compound & space group & case & method & result \\
\hline
MnNi3Ge2 & P63/mmc, hexagonal & - & r2SCAN & total magnetic moment per atom 0.0 μB/atom \\
Zr9N10 & C2/m, monoclinic & nonmagnetic calculation & r2SCAN & crystal density 6.15 g/cm³; cohesive energy Ec 7.00 eV/atom; DOS at the Fermi level 0.344 per eV per atom \\